Calculated properties

At the r2SCAN+U level, Tm3U2O10 (space group C2/m) shows a distance between the nearest uranium and oxygen atoms of 2.15 angstrom and a distance between the nearest thulium and oxygen atoms of 2.29 angstrom. At the GGA-PBEsol level, Zr2VCr (space group R-3m) (fixed Zr2VMo cell) shows a net magnetization of 0.42 μB/atom. At the r²SCAN level, BaIrAl9 (space group P6_3/mmc) shows a wavelength of the dip in reflectivity of 720 nm and a reflectance at the dip of 61 %. According to r2SCAN+U, Fe3CrSn2(PO4)6 (space group R3) has a Fe spin moment magnitude (with SOC) of 3.98 Bohr magnetons, a Cr spin moment magnitude (with SOC) of 2.35 Bohr magnetons and a net spin moment μ_S from a spin-orbit calculation of 2.00 μB per formula unit. At the r²SCAN level, Nb5Te4 (space group I4/m) shows a net magnetization of 0.00 μB/atom. According to HSE, the (010) surface of InAsO4·H2O (space group P-1) (ending in H (out of OH) over O, H, O (out of OH) and In, from the bulk band edges) has a surface electron affinity of 3.63 eV. At the r²SCAN level, CaSc4Ni5 (space group P4/mmm) shows a partial DOS of Ca 3d states at E_F per eV and Ca atom of 0.43, a partial DOS of Sc 3d states at E_F per eV and Sc atom of 0.50 and a partial DOS of Ni 3d states at E_F per eV and Ni atom of 0.37. According to HSE06, with r2SCAN's spin-orbit correction and a shift set by hand, Zn3TeSe2 (space group I-4m2) (light: lamp, lifetime: 1, gap: HSE06, bands: semilocal, shift: -0.15) (remark: with an input set by hand) has a calculated bandgap of the PV cell absorber of 1.75 eV.